Ni₇PdPtFe₃ (Pmmm), strained +1.8% in shear between [010] and [001]; DFT-PBEsol; density of states within about 0.4 eV of the Fermi level: 0.958 states/eV per atom; spin polarisation near the Fermi level: -60.72 %; largest spin moment on one atom: 2.932 μB; energy relative to the unstrained cell: 1.635 meV/atom; shear stress: 2.492 GPa
Hf2Zr2CN (Cmmm), O substituting for N, 1 in 4; r²SCAN+D3(BJ); density of states within about 0.4 eV of the Fermi level: 0.465 states/eV per atom
Rh₃Fe₅ (Im3̄m); TM; density of states within about 0.4 eV of the Fermi level: 0.680 states/eV per atom; spin polarisation near the Fermi level: -57.78 %; largest spin moment on one atom: 3.065 μB
AgInSn (P2/m), neutral In vacancy, 24-atom cell; r²SCAN+rVV10; density of states within about 0.4 eV of the Fermi level: 0.372 states/eV per atom
OsV (Pm3̄m), Vac_V (q = 0) defect, 32 atoms per supercell; DFT (r2SCAN); density of states within about 0.4 eV of the Fermi level: 1.012 states/eV per atom
MnGaAl (P42/mmc), neutral H interstitial, 24-atom cell; TM; density of states within about 0.4 eV of the Fermi level: 0.468 states/eV per atom; spin polarisation near the Fermi level: -6.54 %; net spin moment of the cell: 12.24 μB; largest spin moment on one atom: 2.063 μB
MoTiN (P4/nmm), W_Mo defect, on 1 of 8 sublattice sites; BEEF-vdW; density of states within about 0.4 eV of the Fermi level: 0.601 states/eV per atom
Ti₄N (Cmmm), C_N defect, on 1 of 6 sublattice sites; DFT-PBEsol; density of states within about 0.4 eV of the Fermi level: 0.949 states/eV per atom
CuAu₂Ti (P4/mmm), Pt_Au defect, on 1 of 16 sublattice sites; hybrid DFT (HSE06) (remark: doubtful: the cells may differ in a second way, such as a distortion that only some of them made, so their differences needn't come from the stated change); density of states within about 0.4 eV of the Fermi level: 0.376 states/eV per atom; spin polarisation near the Fermi level: 12.62 %; net spin moment of the cell: 8.055 μB; largest spin moment on one atom: 0.851 μB
orthorhombic Al₆Mn, -0.75% uniaxial strain parallel to [001]; r²SCAN+rVV10; density of states within about 0.4 eV of the Fermi level: 0.313 states/eV per atom; energy relative to the unstrained cell: 0.336 meV/atom; uniaxial stress, positive in tension: -1.188 GPa
Al₂WTi₄C₃ (R3m), V_Ti (q = 0) defect (site 4 of 4), 40 atoms per supercell; r²SCAN+SOC; density of states within about 0.4 eV of the Fermi level: 0.366 states/eV per atom
Fe₃N₂ (I4/mmm), +1.5% uniaxial strain parallel to [100]; DFT (r2SCAN) (remark: not the ground state; doubtful: the cells may be in different spin or electronic states, so their differences needn't come from the stated change); density of states within about 0.4 eV of the Fermi level: 0.712 states/eV per atom; highest zone-centre vibration of the computed cell: 634.7 cm⁻¹; largest spin moment on one atom: 3.034 μB; energy relative to the unstrained cell: -6.327 meV/atom; uniaxial stress, positive in tension: 3.922 GPa
FeY₂C₄ (Ibam), V_C (q = 0) defect (7-fold site), 28 atoms per supercell; HSE12; density of states within about 0.4 eV of the Fermi level: 0.172 states/eV per atom
Pd2CuPb (Pmmn); DFT-PBEsol; density of states within about 0.4 eV of the Fermi level: 0.392 states/eV per atom
Co₃CaB₂ (P6/mmm), Cᵢ (q = 0) defect, 36 atoms per supercell; DFT-PBEsol; density of states within about 0.4 eV of the Fermi level: 0.497 states/eV per atom
Cu₄Ni (I4/m); mBEEF; density of states within about 0.4 eV of the Fermi level: 0.478 states/eV per atom
IrGa2 (C2/m); TM; density of states within about 0.4 eV of the Fermi level: 0.262 states/eV per atom
AgPt₄Ca (F4̄3m), Hᵢ (q = 0) defect, 24 atoms per supercell; hybrid DFT (HSE06); density of states within about 0.4 eV of the Fermi level: 0.429 states/eV per atom
Ag₅La (F4̄3m), Bᵢ (q = 0) defect, 24 atoms per supercell; hybrid DFT (HSE06); density of states within about 0.4 eV of the Fermi level: 0.400 states/eV per atom
AlY₄Cl₅ (P1̄), V_Cl (q = 0) defect (site 3 of 3), 30 atoms per supercell; DFT (r2SCAN); density of states within about 0.4 eV of the Fermi level: 0.409 states/eV per atom
ZrWN2 (P-6m2), neutral W interstitial, 32-atom cell; GAM; density of states within about 0.4 eV of the Fermi level: 0.407 states/eV per atom
Y₃PS₂ (C2/m), C2/m ordering; DFT (r2SCAN); density of states within about 0.4 eV of the Fermi level: 0.352 states/eV per atom; energy relative to the Immm order: 0.721 meV/atom
NbSi4C5 (P3m1), neutral C vacancy (site 5 of 5), 70-atom cell; GFN1-xTB (tight binding); density of states within about 0.4 eV of the Fermi level: 0.357 states/eV per atom
NbZrSb (Pnma); hybrid DFT (HSE06); density of states within about 0.4 eV of the Fermi level: 0.375 states/eV per atom
AgSnGeSe4 (C2); DFT (r2SCAN); density of states within about 0.4 eV of the Fermi level: 0.363 states/eV per atom
InCuAg₄ (Cm), V_In (q = 0) defect (12-fold site), 36 atoms per supercell; DFT (r2SCAN); density of states within about 0.4 eV of the Fermi level: 0.276 states/eV per atom
PbSi₅ (Fmm2); OFR2; density of states within about 0.4 eV of the Fermi level: 0.109 states/eV per atom
In₂SnGeGa₂Se₆ (Amm2), +0.75% (001) biaxial strain; DFT-PBEsol; density of states within about 0.4 eV of the Fermi level: 0.390 states/eV per atom; energy relative to the unstrained cell: 0.960 meV/atom; mean in-plane stress, positive in tension: 0.784 GPa
NbCo2Si2 (I4/mmm); vdW-DF-C09; density of states within about 0.4 eV of the Fermi level: 0.605 states/eV per atom
Pt₃TaSe₈ (C2/m), -1.6% uniaxial strain parallel to [001]; DFT (LDA); density of states within about 0.4 eV of the Fermi level: 0.299 states/eV per atom
GaAlFe₂Ge₂ (P4mm); DFT-PBEsol; density of states within about 0.4 eV of the Fermi level: 0.629 states/eV per atom; highest zone-centre vibration of the computed cell: 358.6 cm⁻¹; energy of mixing from FeAlGe and FeGaGe in the P4/nmm structure: -0.432 meV/atom
CrTa₁₂ (R3̄m); hybrid DFT (HSE06); density of states within about 0.4 eV of the Fermi level: 0.530 states/eV per atom